Computed values

formula & symmetry & theory & result \\
\hline
orthorhombic CsZr$_6$CI$_{14}$ & Cmce & r²SCAN+rVV10 & number of electrons in occupied 5p states per I atom 5.3; normalized first moment of the occupied I 5p projected density of states about the VBM -3.73 eV \\
trigonal YMg$_2$Ga$_3$ & P-3m1 & DFT (r2SCAN) & number of electrons in occupied 4d states per Y atom 2.4; E$_F$-referenced center of mass of the occupied Y 4d partial DOS -2.54 eV; number of electrons in occupied 4s states per Ga atom 1.4; E$_F$-referenced center of mass of the occupied Ga 4s partial DOS -6.20 eV; number of electrons in occupied 4p states per Ga atom 2.5; E$_F$-referenced center of mass of the occupied Ga 4p partial DOS -2.64 eV \\
LaRuGa & P4/nmm & DFT (r2SCAN) & number of electrons in occupied 4s states per Ga atom 1.2; E$_F$-referenced center of mass of the occupied Ga 4s partial DOS -6.57 eV; number of electrons in occupied 4p states per Ga atom 2.0; E$_F$-referenced center of mass of the occupied Ga 4p partial DOS -2.33 eV \\
BiAlAsO6 & P-31c & DFT (r2SCAN) & number of electrons in occupied 6s states per Bi atom 1.6; E$_F$-referenced center of mass of the occupied Bi 6s partial DOS -8.78 eV; number of electrons in occupied 6p states per Bi atom 1.2; E$_F$-referenced center of mass of the occupied Bi 6p partial DOS -4.90 eV; number of electrons in occupied 3p states per Al atom 0.6; E$_F$-referenced center of mass of the occupied Al 3p partial DOS -4.60 eV \\
Te2Se & P-3m1 & r²SCAN+rVV10 & number of electrons in occupied 5s states per Te atom 2.0; E$_F$-referenced center of mass of the occupied Te 5s partial DOS -11.65 eV; number of electrons in occupied 5p states per Te atom 3.8; E$_F$-referenced center of mass of the occupied Te 5p partial DOS -3.69 eV; number of electrons in occupied 4p states per Se atom 4.4; E$_F$-referenced center of mass of the occupied Se 4p partial DOS -2.95 eV \\
Rb3HSe2O8 & C2/c & DFT (r2SCAN) & number of electrons in occupied 2p states per O atom 4.9; normalized first moment of the occupied O 2p projected density of states about the VBM -1.77 eV \\
hexagonal MgAg$_3$Zn$_3$ & P6$_3$/m & DFT (r2SCAN) & number of electrons in occupied 4d states per Ag atom 9.9; E$_F$-referenced center of mass of the occupied Ag 4d partial DOS -5.43 eV; number of electrons in occupied 3d states per Zn atom 10; E$_F$-referenced center of mass of the occupied Zn 3d partial DOS -7.81 eV \\
Sc2GeS4 & Pnma & DFT (r2SCAN) & number of electrons in occupied 3d states per Sc atom 1.6; number of electrons in occupied 4s states per Ge atom 1.9; normalized first moment of the occupied Ge 4s projected density of states about the VBM -6.33 eV; number of electrons in occupied 4p states per Ge atom 1.7; number of electrons in occupied 3p states per S atom 4.7; normalized first moment of the occupied S 3p projected density of states about the VBM -2.53 eV \\
trigonal SrIr$_2$P$_2$ & P3$_2$21 & DFT (r2SCAN) & number of electrons in occupied 5d states per Ir atom 8.1; normalized first moment of the occupied Ir 5d projected density of states about the VBM -3.59 eV; number of electrons in occupied 3p states per P atom 3.7; normalized first moment of the occupied P 3p projected density of states about the VBM -4.85 eV \\
monoclinic La$_3$Ag$_2$In$_2$ & C2/m & DFT (r2SCAN) & number of electrons in occupied 5s states per In atom 1.2; E$_F$-referenced center of mass of the occupied In 5s partial DOS -5.32 eV; number of electrons in occupied 5p states per In atom 2.3; E$_F$-referenced center of mass of the occupied In 5p partial DOS -1.31 eV \\
cubic K$_3$Cd$_4$F$_{12}$ & Im-3 & DFT (r2SCAN) & number of electrons in occupied 3p states per K atom 6.0; E$_F$-referenced center of mass of the occupied K 3p partial DOS -10.29 eV; number of electrons in occupied 4d states per Cd atom 9.9; E$_F$-referenced center of mass of the occupied Cd 4d partial DOS -5.27 eV; number of electrons in occupied 2p states per F atom 5.8; E$_F$-referenced center of mass of the occupied F 2p partial DOS -1.86 eV \\
Ca3Ni2Zn9 & Immm & DFT (r2SCAN) & number of electrons in occupied 3d states per Ni atom 9.1; E$_F$-referenced center of mass of the occupied Ni 3d partial DOS -1.57 eV; number of electrons in occupied 3d states per Zn atom 10; E$_F$-referenced center of mass of the occupied Zn 3d partial DOS -7.45 eV \\
monoclinic ordered In$_{0.5}$Al$_{0.5}$Se & C2/c & r²SCAN+rVV10 & number of electrons in occupied 5s states per In atom 1.7; normalized first moment of the occupied In 5s projected density of states about the VBM -3.43 eV; number of electrons in occupied 5p states per In atom 1.1; number of electrons in occupied 3p states per Al atom 1.7; number of electrons in occupied 4p states per Se atom 4.6; normalized first moment of the occupied Se 4p projected density of states about the VBM -3.02 eV \\
ZrNb2Si & Cmcm & DFT (r2SCAN) & number of electrons in occupied 4d states per Zr atom 3.0; E$_F$-referenced center of mass of the occupied Zr 4d partial DOS -1.47 eV; number of electrons in occupied 4d states per Nb atom 4.3; E$_F$-referenced center of mass of the occupied Nb 4d partial DOS -1.71 eV; number of electrons in occupied 3p states per Si atom 2.9; E$_F$-referenced center of mass of the occupied Si 3p partial DOS -2.97 eV \\
tetragonal EuAm$_3$V$_4$O$_{16}$ & P-4m2 & DFT (r2SCAN) & number of electrons in occupied 5f states per Am atom 6.1; E$_F$-referenced center of mass of the occupied Am 5f partial DOS -0.92 eV; number of electrons in occupied 3d states per V atom 2.9; E$_F$-referenced center of mass of the occupied V 3d partial DOS -4.97 eV; number of electrons in occupied 2p states per O atom 4.7; E$_F$-referenced center of mass of the occupied O 2p partial DOS -3.97 eV \\
cubic V$_6$GaP & Pm-3 & DFT (r2SCAN) & number of electrons in occupied 3p states per P atom 3.8; E$_F$-referenced center of mass of the occupied P 3p partial DOS -4.84 eV \\
tetragonal Hf$_4$GaSi & P4/mcc & DFT (r2SCAN) & number of electrons in occupied 5d states per Hf atom 3.0; E$_F$-referenced center of mass of the occupied Hf 5d partial DOS -1.41 eV; number of electrons in occupied 4s states per Ga atom 1.0; E$_F$-referenced center of mass of the occupied Ga 4s partial DOS -6.62 eV; number of electrons in occupied 4p states per Ga atom 2.5; E$_F$-referenced center of mass of the occupied Ga 4p partial DOS -2.42 eV \\
Ti2CTe & R3m & DFT (r2SCAN) & number of electrons in occupied 5p states per Te atom 4.4; E$_F$-referenced center of mass of the occupied Te 5p partial DOS -4.37 eV \\
monoclinic Mg$_2$Ag$_5$Ga$_2$ & C2/c & DFT (r2SCAN) & number of electrons in occupied 4d states per Ag atom 9.8; E$_F$-referenced center of mass of the occupied Ag 4d partial DOS -5.27 eV; number of electrons in occupied 4s states per Ga atom 1.5; E$_F$-referenced center of mass of the occupied Ga 4s partial DOS -6.44 eV; number of electrons in occupied 4p states per Ga atom 2.9; E$_F$-referenced center of mass of the occupied Ga 4p partial DOS -3.21 eV \\
orthorhombic YPtZn$_3$ & Cmcm & DFT (r2SCAN) & number of electrons in occupied 4d states per Y atom 2.3; E$_F$-referenced center of mass of the occupied Y 4d partial DOS -2.56 eV; number of electrons in occupied 5d states per Pt atom 9.2; E$_F$-referenced center of mass of the occupied Pt 5d partial DOS -3.46 eV; number of electrons in occupied 3d states per Zn atom 10; E$_F$-referenced center of mass of the occupied Zn 3d partial DOS -7.50 eV \\
triclinic C$_{12}$H$_{10}$CuIN$_4$ & P-1 & r²SCAN+rVV10 & number of electrons in occupied 3d states per Cu atom 9.7; normalized first moment of the occupied Cu 3d projected density of states about the VBM -0.79 eV; number of electrons in occupied 2p states per C atom 2.6; normalized first moment of the occupied C 2p projected density of states about the VBM -6.17 eV; number of electrons in occupied 2p states per N atom 3.2; normalized first moment of the occupied N 2p projected density of states about the VBM -6.48 eV \\
orthorhombic RbBaPO$_4$ & Pnma & DFT (r2SCAN) & number of electrons in occupied 2p states per O atom 5.2; normalized first moment of the occupied O 2p projected density of states about the VBM -2.06 eV \\
trigonal YbAs$_2$O$_6$ & P-31m & DFT (r2SCAN) & number of electrons in occupied 5d states per Yb atom 0.8; E$_F$-referenced center of mass of the occupied Yb 5d partial DOS -7.11 eV; number of electrons in occupied 4f states per Yb atom 13.7; E$_F$-referenced center of mass of the occupied Yb 4f partial DOS -0.37 eV; number of electrons in occupied 4s states per As atom 0.8; E$_F$-referenced center of mass of the occupied As 4s partial DOS -13.54 eV \\
LiPd2Sn2 & P-3m1 & DFT (r2SCAN) & number of electrons in occupied 4d states per Pd atom 9.4; E$_F$-referenced center of mass of the occupied Pd 4d partial DOS -3.41 eV; number of electrons in occupied 5s states per Sn atom 1.4; E$_F$-referenced center of mass of the occupied Sn 5s partial DOS -7.76 eV; number of electrons in occupied 5p states per Sn atom 2.7; E$_F$-referenced center of mass of the occupied Sn 5p partial DOS -3.32 eV \\
InCrO4Cl & C2/m & DFT (r2SCAN) & number of electrons in occupied 5s states per In atom 0.6; normalized first moment of the occupied In 5s projected density of states about the VBM -5.27 eV; number of electrons in occupied 5p states per In atom 0.7; normalized first moment of the occupied In 5p projected density of states about the VBM -3.33 eV; number of electrons in occupied 3d states per Cr atom 3.9; normalized first moment of the occupied Cr 3d projected density of states about the VBM -3.69 eV \\
trigonal KPrCr$_2$O$_8$ & P-3m1 & DFT (r2SCAN) & number of electrons in occupied 2p states per O atom 4.7; normalized first moment of the occupied O 2p projected density of states about the VBM -1.78 eV \\
RuBr3 & Pmmn & r²SCAN+rVV10 & number of electrons in occupied 4d states per Ru atom 6.8; normalized first moment of the occupied Ru 4d projected density of states about the VBM -2.50 eV; number of electrons in occupied 4p states per Br atom 5.2; normalized first moment of the occupied Br 4p projected density of states about the VBM -3.28 eV \\
rhombohedral Na$_4$Ce$_3$MnSe$_8$ & R-3m & r²SCAN+rVV10 & number of electrons in occupied 5d states per Ce atom 1.9; number of electrons in occupied 4f states per Ce atom 1.2; number of electrons in occupied 3d states per Mn atom 5.3; E$_F$-referenced center of mass of the occupied Mn 3d partial DOS -3.16 eV; number of electrons in occupied 4p states per Se atom 4.8 \\
monoclinic BaAg$_3$Si$_2$ & C2/m & DFT (r2SCAN) & number of electrons in occupied 5p states per Ba atom 6.0; E$_F$-referenced center of mass of the occupied Ba 5p partial DOS -13.43 eV; number of electrons in occupied 4d states per Ag atom 9.8; E$_F$-referenced center of mass of the occupied Ag 4d partial DOS -5.08 eV; number of electrons in occupied 3p states per Si atom 3.5; E$_F$-referenced center of mass of the occupied Si 3p partial DOS -2.62 eV \\
monoclinic Tl$_2$RhF$_8$ & C2/m & DFT (r2SCAN) & number of electrons in occupied 2p states per F atom 5.5; E$_F$-referenced center of mass of the occupied F 2p partial DOS -4.97 eV \\
tetragonal Y$_2$Ni$_4$AlGe$_3$ & P-4m2 & DFT (r2SCAN) & number of electrons in occupied 4s states per Ge atom 1.4; E$_F$-referenced center of mass of the occupied Ge 4s partial DOS -9.29 eV; number of electrons in occupied 4p states per Ge atom 3.1; E$_F$-referenced center of mass of the occupied Ge 4p partial DOS -3.49 eV \\
monoclinic Cs$_3$AcU$_2$Te$_6$ & C2/m & r²SCAN+rVV10 & number of electrons in occupied 5f states per U atom 3.2; normalized first moment of the occupied U 5f projected density of states about the VBM -0.17 eV; number of electrons in occupied 5s states per Te atom 1.7; normalized first moment of the occupied Te 5s projected density of states about the VBM -11.13 eV; number of electrons in occupied 5p states per Te atom 4.7; normalized first moment of the occupied Te 5p projected density of states about the VBM -2.62 eV \\